DFT results

## Al₂Co₃ (R3̄m, no. 166)
PBEsol results
remark: another spin order may be lower
net magnetic moment: 2.56 μB per formula unit

## Na2HfCl6 (P212121)
r2SCAN+rVV10 results
net magnetic moment: 0.00 μB per formula unit

## CuCs₂SbO₄ (P2₁/m, no. 11)
r2SCAN results
net magnetic moment: 0.00 μB per formula unit

## Cu3NiO4 (Pmma)
r2SCAN+U results
net magnetic moment: 0.00 μB per formula unit

## NbPdZn2 (P4/nmm)
r2SCAN results
net magnetic moment: 0.00 μB per formula unit

## rhombohedral AlLaO₃ (R3̄c, no. 167)
r2SCAN results
net magnetic moment: 0.00 μB per formula unit

## Ga₂Pt₃IrSc₂ (Pn3̄m, no. 224)
PBE results
net magnetic moment: 0.00 μB per formula unit

## ZnCoMn₂ (P4mm, no. 99)
LAK results
net magnetic moment: 8.84 μB per formula unit

## Cr₃Te₂Se₂ (C2/m, no. 12)
r2SCAN results
remark: other calculations of this phase find no net moment
net magnetic moment: 10.00 μB per formula unit

## AlNi₂Ru (Fm3̄m, no. 225)
r2SCAN results
remark: another spin order may be lower
net magnetic moment: 2.16 μB per formula unit

## Pt₂Y₂Gd₃Sb (I4̄2m, no. 121)
PBE results
net magnetic moment: 21.82 μB per formula unit

## Ga₂NiCo₂ (I4/mmm, no. 139)
r2SCAN+rVV10 results
net magnetic moment: 3.17 μB per formula unit

## CsCaRu4As4 (P4/mmm)
r2SCAN+rVV10 results
net magnetic moment: 0.00 μB per formula unit

## CuRh₃LaSi (P6̄m2, no. 187)
r2SCAN results
net magnetic moment: 0.00 μB per formula unit

## Zr2NiZn (P4/mmm)
r2SCAN results
net magnetic moment: 0.00 μB per formula unit

## orthoferrite FeSmO₃
HSE06+D3 results
remark: in its own antiferromagnetic order; 4f moments left out
net magnetic moment: 0.00 μB per formula unit

## PdPuP (P6₃/mmc, no. 194)
r2SCAN results
net magnetic moment: 0.00 μB per formula unit

## NaEu₃S₄O₁₆ (Pm, no. 6)
r2SCAN results
net magnetic moment: 0.00 μB per formula unit

## RuZr₁₅Ca₁₆O₄₈ (P1̄, no. 2)
r2SCAN0 results
remark: the magnetic order is undecided
net magnetic moment: 2.00 μB per formula unit

## Co₂Si (Pnma, no. 62)
BEEF-vdW results
net magnetic moment: 1.01 μB per formula unit

## OsMg₁₁Cs₁₂Cl₃₆ (P3̄1m, no. 162)
r2SCAN+rVV10 results
net magnetic moment: 0.00 μB per formula unit

## KCr5Te8 (C2/m)
r2SCAN+rVV10 results
net magnetic moment: 15.00 μB per formula unit

## Zr₃YKCs₈Sb₈ (C2, no. 5)
r2SCAN results
net magnetic moment: 0.00 μB per formula unit

## Ga₂Mn₂Si (P3̄m1, no. 164)
HSEsol results
net magnetic moment: 5.61 μB per formula unit